{"formula": "half-Heusler DyPtBi", "xc": "DFT-PBE", "remark": "not the ground state", "magnetic moment [μB/formula unit]": 4.82}
{"formula": "Rb3CeY2O6", "sg": "C2/m", "xc": "r²SCAN+U", "magnetic moment [μB/formula unit]": 1.00}